Computed values

## ordered BaS0.25Se0.75 (Cmmm, No. 65), (100) plane strained biaxially by -1.2%
PBEsol results
strain energy: 2.463 meV/atom
mean in-plane stress (negative in compression): -0.977 GPa

## monoclinic TiO (C2/m), at 300 K
r2SCAN+U results
lattice thermal conductivity: 21 W/m-K
k_L (no isotope scattering): 22 W/m-K
polycrystalline lattice thermal conductivity (100 nm grain size): 12 W/m-K
lattice contribution to the thermal diffusivity: 7.2 mm²/s
C_V/V: 2.93 MJ/(m³ K)
anharmonic phonon line width in % of frequency (heat-capacity-weighted average): 0.66
lab value: TiO (cubic NaCl type, Fm-3m): thermal conductivity = 11 W/(m K)

## Ag5SF4 (I4/m, No. 87), (110) face, 11.0 Å thick film
OFR2 results
computed band gap: 0.0 eV

## MgZnSn2As4 (I-4, No. 82)
r2SCAN+rVV10 results
phonon free energy at 50 K: 30 meV/atom
phonon free energy at 100 K: 26 meV/atom
phonon free energy at 200 K: 5 meV/atom
phonon free energy at 298 K: -27 meV/atom
phonon free energy at 600 K: -166 meV/atom
phonon free energy at 1000 K: -411 meV/atom

## ordered RuAs0.5P1.5 (Pm, No. 6)
r2SCAN results
rigidity modulus: 142 GPa
E: 341 GPa
Poisson's ratio σ: 0.20
density: 6.76 g/cm3
bulk modulus B: 186 GPa
A^U: 0.45

## BaTe2(101)/MnTe(10-10) interface
r2SCAN+rVV10 with HSE06 band edges results
valence band offset (BaTe2 relative to MnTe): -0.14 eV
conduction band offset (BaTe2 relative to MnTe): -0.13 eV

## Mo3Te2Se4 (P3m1, No. 156)
r2SCAN+rVV10 results
conduction-band effective mass parallel to the ab plane: 0.50 m_0

## KAg2RuBr8 (P-1)
r2SCAN+rVV10 results
Ru–Br nearest-neighbor distance: 2.47 Å
Ag–Br nearest-neighbor distance: 2.60 Å
K–Br nearest-neighbor distance: 3.18 Å

## Li3Ni(BO3)2 (P-1, No. 2)
r2SCAN+U results
energy separation to the next valence band of the same spin: 0.00 eV

## Na2Ca3PbO6 (C2/m, No. 12)
r2SCAN results
electron band mass: 0.48 m_0

## pyrochlore Nd2Pt2O7
r2SCAN shifted to the HSE06 gap results
direct absorption onset at α = 10 μm⁻¹: 4.13 eV
589 nm absorption coefficient due to k-conserving transitions: 0.00 per μm
ideal solar cell efficiency for a 0.5 μm thick absorber with direct absorption only: 2.1 %

## EuAs2O4I (P4/mmm, No. 123)
r2SCAN results
electronic density of states near the Fermi level (within about 0.2 eV): 0.383 states/eV per atom
electron spin polarization in an energy window around E_F: 72.87 %
largest local magnetic moment (spin contribution): 6.002 Bohr magnetons